DFT results

| Compound | Space group | Functional | Result | experimental value |
|---|---|---|---|---|
| hafnium dodecaboride (HfB12) | Fm-3m | r²SCAN | ΔE_hull 52 meV per atom; cohesive energy 6.40 eV/atom; total density of states (TDOS) at E_F 0.10 per eV per atom; γ_bare 2.9 mJ/(mol K²); mass per unit volume 5.11 g/cm^3; formation enthalpy with spin-orbit coupling -0.193 eV/atom | - |
| Fe9YLa2 | R-3m | r²SCAN | ΔE_hull 109 meV per atom; cohesive energy 4.40 eV/atom; total density of states (TDOS) at E_F 0.75 per eV per atom; γ_bare 21.1 mJ/(mol K²); mass per unit volume 7.32 g/cm^3 | - |
| ScAg2 | I4/mmm | r²SCAN | ΔE_hull 0.0 meV per atom; cohesive energy 3.55 eV/atom; total density of states (TDOS) at E_F 0.37 per eV per atom; γ_bare 2.61 mJ/(mol K²); mass per unit volume 7.78 g/cm^3 | - |
| MoTiAs2 | Pmc2_1 | r²SCAN | ΔE_hull 25 meV per atom; cohesive energy 4.67 eV/atom; total density of states (TDOS) at E_F 0.36 per eV per atom; γ_bare 3.40 mJ/(mol K²); mass per unit volume 7.30 g/cm^3 | - |
| Ni3Pt4Al | I4/mmm | r²SCAN | ΔE_hull 6 meV per atom; cohesive energy 5.45 eV/atom; total density of states (TDOS) at E_F 0.79 per eV per atom; γ_bare 14.88 mJ/(mol K²); mass per unit volume 15.29 g/cm^3; formation enthalpy with spin-orbit coupling -0.401 eV/atom | - |
| SrMg3Ir2 | P6/mmm | r²SCAN | ΔE_hull 71 meV per atom; cohesive energy 3.81 eV/atom; total density of states (TDOS) at E_F 0.47 per eV per atom; γ_bare 6.60 mJ/(mol K²); mass per unit volume 7.26 g/cm^3; formation enthalpy with spin-orbit coupling -0.266 eV/atom | - |
| hafnium indium carbide MAX phase (Hf2InC) | - | r²SCAN | ΔE_hull 0.0 meV per atom; cohesive energy 6.50 eV/atom; total density of states (TDOS) at E_F 0.23 per eV per atom; γ_bare 2.20 mJ/(mol K²); mass per unit volume 11.42 g/cm^3; formation enthalpy with spin-orbit coupling -0.823 eV/atom | Sommerfeld coefficient 3.4 mJ/(mol K²) (211 MAX phase, low-temperature heat capacity), density 11.57 g/cm³ (theoretical density from lattice parameters) |
| Y2ScZr | Amm2 | r²SCAN | ΔE_hull 89 meV per atom; cohesive energy 4.41 eV/atom; total density of states (TDOS) at E_F 1.07 per eV per atom; γ_bare 10.04 mJ/(mol K²); mass per unit volume 4.58 g/cm^3 | - |
| Nb5Ti5Sb6 | Amm2 | r²SCAN | ΔE_hull 100 meV per atom; cohesive energy 4.81 eV/atom; total density of states (TDOS) at E_F 0.57 per eV per atom; γ_bare 21.4 mJ/(mol K²); mass per unit volume 7.79 g/cm^3; formation enthalpy with spin-orbit coupling -0.382 eV/atom | - |
| AgGaAl14 | Amm2 | r²SCAN | ΔE_hull 43 meV per atom; cohesive energy 3.46 eV/atom; total density of states (TDOS) at E_F 0.38 per eV per atom; γ_bare 14.2 mJ/(mol K²); mass per unit volume 3.58 g/cm^3 | - |
| Hf3Ag3S8 | R-3m | r²SCAN | ΔE_hull 33 meV per atom; cohesive energy 4.84 eV/atom; total density of states (TDOS) at E_F 0.39 per eV per atom; γ_bare 12.7 mJ/(mol K²); mass per unit volume 6.01 g/cm^3; formation enthalpy with spin-orbit coupling -1.167 eV/atom | - |
| Al3Cu2La | Cmcm | r²SCAN | ΔE_hull 47 meV per atom; cohesive energy 4.19 eV/atom; total density of states (TDOS) at E_F 0.31 per eV per atom; γ_bare 4.44 mJ/(mol K²); mass per unit volume 5.38 g/cm^3 | - |